Calculated properties

Within r2SCAN, BaPbBO3Br (P3) (under biaxial strain of -2.4% in the (0001) plane) is found to have a lowest optical phonon at the zone centre (negative if imaginary) of 28.58 cm⁻¹, a mean electronic relative permittivity of 3.156, a long-wavelength refractive index (mean over directions) of 1.777 and a birefringence (extraordinary less ordinary index) of -0.005. cubic CaF2(110)/rhombohedral BiFeO3(11-20) was studied in r²SCAN+rVV10, where its work of separation equals 1.12 J/m², its shortest distance across equals 2.27 Å and its interface dipole equals -0.668 eV. Within r2SCAN, Zr10GeSb6 (P-31m) is found to have a states at the Fermi level per eV per atom of its element (Zr 4d) of 0.86, a states at the Fermi level per eV per atom of its element (Ge 4s) of 0.012, a states at the Fermi level per eV per atom of its element (Ge 4p) of 0.045, a states at the Fermi level per eV per atom of its element (Sb 5s) of 0.009 and a states at the Fermi level per eV per atom of its element (Sb 5p) of 0.092. TlTaWO6 (Ima2) (at a temperature of 300 K) was studied in r2SCAN, where its lattice thermal conductivity within one 100 nm grain (a) equals 1.7 W/(m K), its lattice thermal conductivity within one 100 nm grain (b) equals 1.4 W/(m K) and its lattice thermal conductivity within one 100 nm grain (c) equals 1.4 W/(m K). Within r2SCAN, Y4PdAl (F-43m) is found to have a shear modulus of 27.5 GPa, a Young's modulus of 72.0 GPa, a Poisson ratio of 0.31, a density of 5.14 g/cm³, a hydrostatic bulk modulus of 62.6 GPa and a universal anisotropy index of 0.01. Within r²SCAN+rVV10, CrNb2CN2 (Immm) is found to have a formation energy of -0.89 eV per atom. Cd2InPN4 (Pmn21) was studied in EV93, where its computed smallest direct gap equals 0.567 eV. TlAgSr2I6 (R3) was studied in r²SCAN+rVV10, where its field gradient Vzz (Tl) equals 1.31 ×10²¹ V/m², its field gradient's asymmetry (Tl) equals 0.00, its field gradient Vzz (Ag) equals 0.10 ×10²¹ V/m² and its field gradient's asymmetry (Ag) equals 0.00. Ba3Sc4O9 (R-3) was studied in HSE06, where its computed smallest direct gap equals 5.395 eV. ordered PbGe0.4Si0.6 (Imm2) (fixed Sn5Ge2Si3 cell) was studied in rSCAN, where its density of states within about 0.2 eV of the Fermi level equals 0.183 states/eV per atom. UFeGa (P-62m) was studied in r2SCAN, where its magnetisation equals 0.14 T and its spin polarisation at Fermi level equals 46 %. Within HSE06, Ce2O2S (P-3m1) is found to have a computed least direct gap of 2.57 eV. S vacancy in ZrS3 (P21/m) (site 2e at 0.03 0.25 0.83, in the growth that favours it most) was studied in r²SCAN+rVV10 with HSE06 band edges, where its formation energy with Fermi level in mid gap equals 0.24 eV. Within r²SCAN+rVV10, HfSnO3 (R-3) is found to have an electron density of states mass of 4.2 m_e, an effective density of conduction states at 300 K of 2.2e+20 per cm³, a distance to the next conduction band of 0.32 eV, a hole mass of 0.57 m_e, a hole density of states mass of 0.56 m_e and an effective density of valence states at 300 K of 1.1e+19 per cm³. P-type carriers in Cu2ZnGeTe3S (Cm) was studied in r²SCAN+SOC (remark: The undoped crystal's own electrons and holes change the coefficient by 10 μV/K or more up to 10¹⁹ per cm³ at 300 K, up to 10²⁰ at 600 K and up to 10²⁰ at 900 K, and the second set's often at heavier doping and lower temperature too. Those values, of which some even have their sign reversed, hang on the overlap, and on giving electrons and holes the same relaxation time. r2SCAN can close a real gap. HSE06 gives these bands a gap of 0.41 eV), where its highest power factor over relaxation time (with a coefficient of at least 100 microvolt per K, 600 K) equals 31 ×10¹⁰ W/(m K² s). AgIn4Bi (C2/m) was studied in r2SCAN, where its field gradient Vzz (Ag) equals 5.59 ×10²¹ V/m², its field gradient's asymmetry (Ag) equals 0.23, its field gradient Vzz (Bi) equals 12.8 ×10²¹ V/m², its field gradient's asymmetry (Bi) equals 0.93, its quadrupole coupling size (Bi) equals 130 MHz and its highest NQR line (Bi) equals 20.1 MHz. Within r2SCAN, Sc3AlO6 (R-3) (at a temperature of 600 K) is found to have a lattice thermal conductivity (a) of 8.5 W/(m K), a lattice thermal conductivity (b) of 8.5 W/(m K) and a lattice thermal conductivity (c) of 7.4 W/(m K). Within r²SCAN+rVV10, In2GeI8 (C2/m) is found to have a volume of 41.5 Å³ per atom. Within PBEsol, GeS2 (I-42d) (under biaxial strain of +3% in the (001) plane) is found to have a lowest optical phonon at the zone centre (negative if imaginary) of 88.22 cm⁻¹. Within r²SCAN+U, CaCrF6 (R-3) is found to have an electron mass (in the ab plane) of 9.7 m_e and an electron mass (along c) of 11 m_e. Within r2SCAN, LuBi3O6 (R-3) is found to have a density of 8.83 g/cm³, an energy above competing phases of 67 meV/atom and a cohesive energy of 4.68 eV/atom. Y2Rh6B (Fm-3m) was studied in r2SCAN, where its volume equals 15.1 Å³ per atom. SrPtZn (P4/nmm) was studied in r2SCAN, where its mean Bader charge (Sr) equals 1.35 e, its mean Bader charge (Pt) equals -1.65 e and its mean Bader charge (Zn) equals 0.30 e. Within PBEsol, L21 Co2MnGa is found to have a plasma energy (carriers by spin, majority) of 1.9 eV, a states at Fermi level (carriers by spin, majority) of 0.40 per eV per atom, an electron phonon coupling lambda (carriers by spin, majority) of 0.21, a transport electron phonon coupling (carriers by spin, majority) of 0.25, a plasma energy (carriers by spin, minority) of 1.0 eV and a states at Fermi level (carriers by spin, minority) of 0.054 per eV per atom. The (100) surface of Hf2Sn (I4/mcm) (13.6 Å film) was studied in PBEsol, where its surface energy equals 2.10 J/m². Free carriers (electrons) in CuScHfSe4 (Imma) was studied in HSE06+SOC, where its Seebeck coefficient at 600 K (doping 1e+18 per cm³) equals -390 μV/K, its Seebeck coefficient at 600 K (doping 1e+19 per cm³) equals -233 μV/K and its Seebeck coefficient at 600 K (doping 1e+20 per cm³) equals -93 μV/K. Sr2RuO5 (Pnma) was studied in r2SCAN, where its electron mass (along a) equals 6.6 m_e and its electron mass (along c) equals 14 m_e. Within r2SCAN, CaCu2F9 (P321) is found to have a gap slope with pressure of -25.6 meV/GPa, a computed gap slope with log volume of 0.72 eV, a computed least direct gap slope with log volume of 0.79 eV, a log moment slope with log volume of -0.08 and a hydrostatic bulk modulus of 28.0 GPa. Within r2SCAN, SrMgAu2Zn2 (P-3m1) is found to have a states at the Fermi level of 0.41 per eV per atom. Ba2Mn2Sb2O (P63/mmc) was studied in r2SCAN, where its Curie Weiss temperature equals -494 K. YCr2SiC (Cmcm) was studied in r2SCAN, where its volume equals 14.8 Å³ per atom. Within r²SCAN+rVV10, benitoite-type BaTiSi3O9(0001)/tetragonal Bi2O2Te(112) is found to have a work of separation of 1.06 J/m², a shortest distance across of 2.09 Å and an interface dipole of 1.45 eV.